{"compound": "Ga2Ba2O5", "space_group": "Imma, No. 74", "method": "HSE06", "computed bandgap [eV]": 2.78}
{"compound": "HgCaSrP2", "space_group": "Cmc21, No. 36", "method": "sX-LDA", "computed bandgap [eV]": 0.89}
{"compound": "SnLaAl", "space_group": "P63/mmc, No. 194", "method": "r²SCAN", "computed bandgap [eV]": 0.00}
{"compound": "Sr2CuInO3Te", "space_group": "P4/nmm", "method": "HSE06", "computed bandgap [eV]": 1.08}
{"compound": "ordered CdTe0.75Se0.25", "space_group": "Pmm2, No. 25", "method": "r2SCAN+rVV10", "computed bandgap [eV]": 0.98}
{"compound": "BiHf", "space_group": "Pnma, No. 62", "method": "r²SCAN", "computed bandgap [eV]": 0.00}
{"compound": "Al3Ta4Si3", "space_group": "P2/m, No. 10", "system": "superlattice period 1 + 1", "method": "AM05", "computed bandgap [eV]": 0.00}
{"compound": "AlNiCo2", "space_group": "Fm-3m, No. 225", "method": "r²SCAN", "computed bandgap [eV]": 0.00}